Task: estimate the DFT (r2SCAN) result for NbTaV2Se8 [P-1].
Answer: unit-cell volume 257.7 Å³ and number of formula units Z 1

Task: estimate the DFT (PBE) result for ordered Hf0.5Ti0.5O2 [Pc].
Answer: unit-cell volume (12 atoms) 132.2 Å³

Task: estimate the MACE-MPA-0 (machine-learned potential) result for the hafnium tin oxide Hf3SnO8 [Pm-3m].
Answer: unit-cell volume (12 atoms) 131.9 Å³ and volume per atom 10.99 Å³

Task: estimate the DFT (r2SCAN) result for ordered ZnS0.5Se0.5 [P-4m2].
Answer: unit-cell volume 84.32 Å³, number of atoms in the cell 4 and volume per atom 21.08 Å³

Task: estimate the rev-vdW-DF2 result for the Zr-Ag-Ga compound ZrAgGa2 [P4/mmm].
Answer: unit-cell volume 70.13 Å³, number of formula units Z 1 and volume per atom 17.53 Å³

Q: What does DFT-LDA give for the nickel antimonide Ni3Sb [P6_3/mmc]?
A: The unit-cell volume is 97.08 Å³, the number of formula units Z is 2 and the volume per atom is 12.13 Å³.

Q: What does N12-SX give for Cd3Hg3S4Se2 [P3m1]?
A: The unit-cell volume (Z = 1) is 322.0 Å³ and the volume per atom is 26.83 Å³.

Q: What does DFT (PBEsol) give for the lithium tantalum oxide Li3TaO4 [C2/m]?
A: The unit-cell volume is 595.8 Å³ and the number of formula units Z is 8.

Q: What does r2SCAN+rVV10 give for HfO6Se2 [R-3]?
A: The unit-cell volume (hexagonal axes) is 430.6 Å³ and the number of formula units Z is 3.

Task: estimate the DFT (r2SCAN) result for KO12P3Sn2 [R-3].
Answer: unit-cell volume (hexagonal axes, Z = 6) 1433 Å³

Q: What does DFT (r2SCAN) give for the barium strontium germanide BaSrGe [F-43m]?
A: The unit-cell volume (12 atoms) is 486.0 Å³ and the volume per atom is 40.50 Å³.

Task: estimate the DFT (PBEsol) result for ClNdO4Sb2 [P4/mmm].
Answer: unit-cell volume (8 atoms) 125.4 Å³ and volume per atom 15.67 Å³

Q: What does HSE06+D3 give for Al2Mg2SeTe4 [P-3m1]?
A: The unit-cell volume (9 atoms) is 255.3 Å³ and the volume per atom is 28.37 Å³.

Q: What does vdW-DF3-opt1 give for Hf2TiS6 [P-3m1]?
A: The unit-cell volume is 185.7 Å³ and the number of formula units Z is 1.

Task: estimate the DFT (r2SCAN) result for the Mg-La-Pt-Al compound MgLaPt2Al2 [P-3m1].
Answer: unit-cell volume 118.9 Å³ and number of atoms in the cell 6

Q: What does DFT (r2SCAN) give for the Sc-Zn-Ni-In compound ScZnNiIn [F-43m]?
A: The unit-cell volume (16 atoms) is 259.2 Å³ and the volume per atom is 16.20 Å³.